Calculated properties

1. Rh2W (space group Pnma): r2SCAN, harmonic band-edge frequency ratio f_upper/f_lower of the first phononic bandgap calculated with r2SCAN (1 if no gap exists) 1, vibrational zero-point energy at the r²SCAN level 32.7 meV atom⁻¹, r2SCAN vibrational entropy at 298 K 93.0 J/(mol K)
2. Fe2Pd2PtRh (space group Pmc21): r2SCAN ΔE_hull 15 meV atom⁻¹, cohesive energy of the solid 4.98 eV atom⁻¹, DOS at EF 0.48 per eV per atom, bare electronic specific heat coefficient γ 6.78 mJ/(mol K²), ρ 12.15 g/cm^3, formation energy per atom including spin-orbit coupling -0.202 eV atom⁻¹
3. NbPdTiZr (space group Cmm2): PBEsol+DMFT γ 8.636 mJ/(mol K²)
4. Ni6AlTe2 (space group I4mm): PBEsol+DMFT γ 14.769 mJ/(mol K²)
5. CoPtNi2N (space group P4/mmm): PBEsol+DMFT (remark: not the ground state) γ 34.315 mJ/(mol K²)
6. I2La2Sb (space group P-3m1): r2SCAN+rVV10, harmonic, at constant volume harmonic heat capacity at 298 K by r2SCAN 122.5 J/(mol K)
7. AgIn12Sr4 (space group Im-3m): r2SCAN ΔE_hull 66 meV atom⁻¹, cohesive energy of the solid 2.68 eV atom⁻¹, DOS at EF 0.48 per eV per atom, bare electronic specific heat coefficient γ 19.2 mJ/(mol K²), ρ 6.50 g/cm^3
8. Cu4DyGa8 (space group I4/mmm): r2SCAN, harmonic band-edge frequency ratio f_upper/f_lower of the first phononic bandgap calculated with r2SCAN (1 if no gap exists) 1, vibrational zero-point energy at the r²SCAN level 24.3 meV atom⁻¹, r2SCAN vibrational entropy at 298 K 506 J/(mol K)
9. MgO32Si16 (space group P2/m): r2SCAN lattice vibrational entropy at 50 K 78 J/(mol K), lattice vibrational entropy at 100 K 216 J/(mol K), lattice vibrational entropy at 200 K 500 J/(mol K), lattice vibrational entropy at 298 K 755 J/(mol K), lattice vibrational entropy at 600 K 1377 J/(mol K), lattice vibrational entropy at 1000 K 1931 J/(mol K)
10. La2Ni3PdSi4 (space group P-4m2): r2SCAN ΔE_hull 12 meV atom⁻¹, cohesive energy of the solid 5.27 eV atom⁻¹, DOS at EF 0.59 per eV per atom, bare electronic specific heat coefficient γ 13.9 mJ/(mol K²), ρ 6.73 g/cm^3
11. B1 FNa: LDA linear CTE α_avg (300 K) 26.08 10⁻⁶/K, Grüneisen parameter at 300 K 1.523, Cp at 300 K 45.88 J/(mol K), entropy at 298.15 K 47.32 J/(mol K); vs experiment: linear thermal expansion coefficient 36 10⁻⁶/K (293 K), Grüneisen parameter 1.51 (NaCl structure, from thermal data), heat capacity 46.8 J/(mol K) (298 K), standard entropy 51.3 J/(mol K) (villiaumite)
12. Cr3F10HLi13Mn2Si10 (space group P4/mmm): r2SCAN, harmonic, at constant volume harmonic heat capacity at 298 K by r2SCAN 784 J/(mol K)